Calculated properties

Bi2Pd7Y [I4/mmm]; r2SCAN meta-GGA; formation energy from the elements -0.46 eV/atom
Ta2VRu [P4/mmm]; r2SCAN meta-GGA; formation energy from the elements -0.35 eV/atom
In5ScSr4 [P4/mmm]; r2SCAN meta-GGA; formation energy from the elements -0.52 eV/atom
ScPdLa2O6 [C2/m]; r2SCAN meta-GGA; formation energy from the elements -2.95 eV/atom